Calculated properties

GaN (gallium(III) nitride), Ga-site Ru by r²SCAN with HSE06 band edges (remark: further charges may be stable) -> full width at half maximum of the emission band at 300 K for hole capture at charge 0 0.50 eV